DFT results

When Ba3Pt2Sb4 (C2/m) is calculated with r²SCAN+rVV10, the hull distance is 23 meV atom⁻¹, the cohesive energy is 4.38 eV per atom, the density of states at the Fermi energy is 0.27 per eV per atom, the unenhanced Sommerfeld coefficient γ is 5.76 mJ/(mol K²), the theoretical density is 7.66 g/cm3 and the ΔEf with SOC is -1.012 eV per atom. We ran PBEsol+DMFT on RuIrCo (P3m1) and found that its electronic heat capacity coefficient is 19.374 mJ/(mol K²).